First-principles data

Compound	Symmetry	Functional	Unit cell volume (20 atoms) [Å³]
RbSnF3	Pnma	r²SCAN+rVV10	396.0